DFT results

At the r²SCAN level, hexagonal CaNi2B (P6_222, hexagonal) shows a modulus of the nickel nuclear quadrupole coupling e²Qq/h of 12.1 MHz, a highest-frequency Ni NQR line of 6.07 MHz, a B-site Vzz of -1.23 ×10²¹ V/m², an asymmetry parameter of the electric field gradient at B of 0.40, a modulus of the boron nuclear quadrupole coupling e²Qq/h of 1.20 MHz and a highest-frequency B NQR line of 0.617 MHz.
At the r²SCAN level, hexagonal RbAlSiO4 (P6_3, hexagonal) shows a modulus of the aluminum nuclear quadrupole coupling e²Qq/h of 1.38 MHz, a highest-frequency Al NQR line of 0.414 MHz, a Si-site Vzz of 0.35 ×10²¹ V/m² and an asymmetry parameter of the electric field gradient at Si of 0.00.
According to r2SCAN+rVV10, monoclinic K2U2TiSe6 (C2/m, monoclinic) has a modulus of the titanium nuclear quadrupole coupling e²Qq/h of 7.70 MHz and a highest-frequency Ti NQR line of 1.65 MHz.
At the r²SCAN level, rhombohedral Na3In3IrO8 (R-3m, rhombohedral) shows a modulus of the indium nuclear quadrupole coupling e²Qq/h of 172 MHz and a highest-frequency In NQR line of 28.7 MHz.
At the r2SCAN+rVV10 level, orthorhombic CsKPdTe2 (Imm2, orthorhombic) shows a modulus of the potassium nuclear quadrupole coupling e²Qq/h of 1.91 MHz, a highest-frequency K NQR line of 1.01 MHz, a Te-site Vzz of -30.4 ×10²¹ V/m² and an asymmetry parameter of the electric field gradient at Te of 0.00.
According to r²SCAN, Mg2Zn3Ge (R-3m) has a modulus of the zinc nuclear quadrupole coupling e²Qq/h of 12.9 MHz, a highest-frequency Zn NQR line of 3.82 MHz, a Ge-site Vzz of 8.03 ×10²¹ V/m², an asymmetry parameter of the electric field gradient at Ge of 0.00, a modulus of the germanium nuclear quadrupole coupling e²Qq/h of 38.0 MHz and a highest-frequency Ge NQR line of 6.34 MHz.
According to r²SCAN, hexagonal MoNi3Pd3 (P6_3/m, hexagonal) has a modulus of the nickel nuclear quadrupole coupling e²Qq/h of 10.0 MHz, a highest-frequency Ni NQR line of 5.68 MHz, a Pd-site Vzz of 6.85 ×10²¹ V/m², an asymmetry parameter of the electric field gradient at Pd of 0.01, a modulus of the palladium nuclear quadrupole coupling e²Qq/h of 109 MHz and a highest-frequency Pd NQR line of 32.8 MHz.
At the r2SCAN+rVV10 level, monoclinic C26H28Cl2N4O2RuS2 (C2, monoclinic) shows a modulus of the oxygen nuclear quadrupole coupling e²Qq/h of 9.44 MHz, a highest-frequency O NQR line of 2.82 MHz, a S-site Vzz of -11.9 ×10²¹ V/m², an asymmetry parameter of the electric field gradient at S of 0.37, a modulus of the sulfur nuclear quadrupole coupling e²Qq/h of 20.0 MHz and a highest-frequency S NQR line of 10.2 MHz.
At the r²SCAN level, 2H-copper(I) aluminate shows a modulus of the aluminum nuclear quadrupole coupling e²Qq/h of 3.42 MHz, a highest-frequency Al NQR line of 1.03 MHz, an O-site Vzz of 3.42 ×10²¹ V/m², an asymmetry parameter of the electric field gradient at O of 0.00, a modulus of the oxygen nuclear quadrupole coupling e²Qq/h of 2.12 MHz and a highest-frequency O NQR line of 0.635 MHz.
At the r²SCAN level, NaCuC2 (P4/mmm) shows a modulus of the copper nuclear quadrupole coupling e²Qq/h of 96.7 MHz, a highest-frequency Cu NQR line of 48.4 MHz, a C-site Vzz of -5.08 ×10²¹ V/m² and an asymmetry parameter of the electric field gradient at C of 0.00.